Compound, Space group, Theory, Result
C1 Si3, No. 115, PET-MAD-S 1.6 (machine-learned potential), unit cell volume 57.92 Å³; number of formula units Z 1; volume per atom 14.48 Å³
Cr1 Re1 S6, No. 83, PBEsol, cell volume (8 atoms) 151.3 Å³; volume per atom 18.91 Å³
chalcopyrite CuGaSe2, I-42d, PBEsol, conventional cell volume 343.6 Å³; number of atoms in the cell 16
Br1 F2 I3 K2, No. 107, PET-MAD-S 1.6 (machine-learned potential), cell volume (16 atoms) 510.7 Å³; volume per atom 31.92 Å³
Nb2 O5 Sn1, No. 47, r2SCAN+rVV10, volume of the conventional unit cell 92.88 Å³; number of atoms in the cell 8
Ni4 Sc1 Si1, No. 194, r2SCAN, unit cell volume 151.9 Å³; number of formula units Z 2; volume per atom 12.66 Å³
Nb2RuAl3, P63/mmc, HISS, conventional cell volume 182.1 Å³; number of formula units Z 2
post-perovskite NaMgF3, -, r2SCAN, unit cell volume 218.0 Å³; number of atoms in the cell 20
CuIn2SbO6, R3, r2SCAN, unit cell volume (hexagonal axes) 376.2 Å³; number of atoms in the cell 30
SrLiSb, P-6m2, optB88-vdW, volume of the conventional unit cell 87.33 Å³; number of formula units Z 1
Ba1 Mg1 Zn2, No. 160, vdW-DF-cx, unit-cell volume (hexagonal axes) 315.8 Å³; number of atoms in the cell 12
Cu1 Ru4 Zr5, No. 123, PET-OMAD-S (machine-learned potential), unit-cell volume (10 atoms) 168.8 Å³
C14H4S12, No. 4, PET-MAD-S 1.6+D3(BJ) (machine-learned potential), unit cell volume 939.4 Å³; number of formula units Z 2; volume per atom 15.66 Å³
Ge1 Sc1 Zr1, No. 129, GAM, volume of the conventional unit cell (6 atoms) 126.4 Å³
C1 Mo1 Pb1 Ti1, No. 186, HISS, cell volume V (8 atoms) 121.3 Å³; volume per atom 15.16 Å³
Bi2 Cd1 Sr2, No. 36, HSE06, conventional cell volume (Z = 4) 715.3 Å³